Calculated properties

## monoclinic C6H9NO5S in P2_1
r²SCAN+rVV10 results
electrons per atom (filled shells, C 2p): 2.8
band centre from the valence band top (filled shells, C 2p): -4.71 eV
electrons per atom (filled shells, H 1s): 0.5
band centre from the valence band top (filled shells, H 1s): -6.84 eV
electrons per atom (filled shells, O 2p): 4.8
band centre from the valence band top (filled shells, O 2p): -4.03 eV

## monoclinic Sr2BiInO6 in P2_1/c
r2SCAN results
energy above hull: 0.0 meV/atom
cohesive energy: 4.69 eV/atom
density: 6.95 g/cm³
formation energy with spin-orbit coupling: -2.107 eV/atom

## Cu3Ga2(SeO3)6 in P21/c
r2SCAN results
energy above hull: 0.0 meV/atom
cohesive energy: 3.90 eV/atom
density: 4.77 g/cm³

## C18H28Br2 in P-1
r²SCAN+SOC results
valence spin splitting: 0.00 meV
valence spin splitting coefficient α: 0.00 eV Å
conduction spin splitting: 0.00 meV
conduction spin splitting coefficient α: 0.00 eV Å

## amorphous Ti39Al37Hf24 oxide
r²SCAN with HSE06's shift results
remark: a learned potential made the glass
theoretical Tauc gap: 4.189 eV
refractive index at 633 nm: 2.069

## HP2-SiS2
r2SCAN results
bulk modulus: 24 GPa

## TbPtAs in F-43m
LDA (VWN) results
density of states within about 0.2 eV of the Fermi level: 3.433 states/eV per atom
mean Fermi velocity: 0.282 10⁵ m/s
spin polarisation near the Fermi level: -98.82 %
largest spin moment on one atom: 5.923 μB

## Na4Al3Si3O12I in P-43n
r²SCAN shifted to the HSE06 gap results
onset of direct absorption at 10 per μm: 6.76 eV
direct absorption at 589 nm: 0.00 per μm
efficiency of an ideal solar cell 0.5 μm thick by direct absorption: 0.0 %

## monoclinic Zr2Ti2C3 in C2/m
r2SCAN results
resistivity rise at 300 K: 0.48 % per K
resistivity at 77 K: 1.4 μΩ cm
resistivity of 8nm wire along best of three axes at 300 K: 26 μΩ cm
current weighted mean free path at 300 K: 7.9 nm
Drude lifetime at 300 K: 18 fs
electronic thermal conductivity by Wiedemann Franz at 300 K: 31 W/(m K)

## triclinic ScPSe2S2 in P-1
r²SCAN+rVV10 results
mean Bader charge (Sc): 1.83 e
mean Bader charge (P): 1.07 e
mean Bader charge (Se): -0.59 e
mean Bader charge (S): -0.86 e

## orthorhombic LiPdF3 in Immm
r²SCAN shifted to the HSE06 gap results
refractive index at 589 nm (along a): 1.67
refractive index at 589 nm (along b): 1.75
refractive index at 589 nm (along c): 1.71

## rhombohedral YSiO in R-3m
r2SCAN results
electron mass (in the ab plane): 0.72 m_e
electron mass (along c): 1.7 m_e

## Cu4HfS4 in I-42m
r2SCAN results
mean on site force constant (Cu): 56 N/m
mean on site force constant (Hf): 342 N/m
mean on site force constant (S): 148 N/m

## HfPN3 in C2/c, at 600 K
r2SCAN results
cubic forces at classical thermal displacements percent of harmonic: 17
four phonon percent of heat carrying phonons scattering: 15
tunnelling percent of conductivity: 16

## rhombohedral Mn3PdO8 in R-3m, at 300 K
r²SCAN+U+rVV10 results
median speed (heat carriers along the worst direction): 1.5 km/s
median lifetime (heat carriers along the worst direction): 42 ps

## monoclinic Rb2Cu9CdV6O26 in Pm
r²SCAN+U results
remark: not an altermagnet
spin polarisation of a current along its best direction: 0.00 %
largest altermagnetic splitting: 0.00 eV
mean altermagnetic splitting: 0.000 eV

## monoclinic Mg2NiNb2O8 in C2/c
r²SCAN+U results
hole mass (along c): 1.6 m_e
hole mass (along b): 4.1 m_e
hole mass (along a): 9.4 m_e

## monoclinic GeSb in C2/m, at 300 K
r²SCAN+rVV10 results
median free path (heat carriers): 67 nm
median speed (heat carriers): 1.6 km/s
median lifetime (heat carriers): 37 ps

## rhombohedral Ca2Co3Au in R-3m
WC results
net magnetic moment: 0.6 μB/atom

## tetragonal CaCu2Zn2 in I4/mmm
r2SCAN results
nearest neighbours (Cu–Cu): 2.39 Å
nearest neighbours (Cu–Zn): 2.48 Å
nearest neighbours (Ca–Cu): 3.11 Å

## orthorhombic AcCmZr2O7 in Imma
r2SCAN results
theoretical least direct gap: 3.65 eV

## Mg3MnO2(BO3)2 in C2/m, (111) surface, ending in O over half a plane of Mg2B2, O, O, O and MgMn
r²SCAN+U results
filled surface states above valence top: 0.54 eV
empty surface states below conduction bottom: 0.21 eV
tensile surface stress averaged over directions: 0.5 N/m

## orthorhombic Al3Si2 in Pmma
PBEsol results
volume: 18 Å³/atom

## tetragonal Mg4Ag5Bi in P4/mmm, Sn on the Bi site, 1 in 4
HSE06 results
remark: doubtful
density of states within about 0.4 eV of the Fermi level: 0.224 states/eV per atom

## monoclinic CaBi2O4 in C2/m
r²SCAN+rVV10 results
isochoric specific heat at 298 K: 0.282 J/(g K)

## trigonal CaScNi2Ge2 in P-3m1
r2SCAN results
mean interband ε2 from 800 to 2500 nm: 17

## cubic NbIr2Al in Fm-3m
vdW-DF3-opt1 results
lowest optical phonon at the zone centre (negative if imaginary): -110.3 cm⁻¹

## tetragonal ordered Mg2.5Zn0.5Ag2 in P4/mmm
r2SCAN results
interband ε2 (3 eV): 3.8
interband ε2 (5 eV): 2.1

## Y3MgAgAu2Cd2 in Amm2
r2SCAN results
interband ε2 (0.5 eV): 62
interband ε2 (0.75 eV): 44
interband ε2 (1 eV): 30
interband ε2 (1.25 eV): 21
interband ε2 (1.5 eV): 18
interband ε2 (2 eV): 19

## monoclinic C14H2F10N2 in P2_1/c
r²SCAN+SOC results
valence spin splitting: 0.00 meV
valence spin splitting coefficient α: 0.00 eV Å
conduction spin splitting: 0.00 meV
conduction spin splitting coefficient α: 0.00 eV Å

## P63/mcm Hf5Al3N(0001) on Fm-3m Cu(100)
r²SCAN+rVV10 results
work of separation: 3.59 J/m²
shortest distance across: 1.90 Å
contact potential: -1.47 eV

## orthorhombic Pb2Ru2O7 in Ima2
r2SCAN results
shear modulus: 74 GPa
Young's modulus: 186 GPa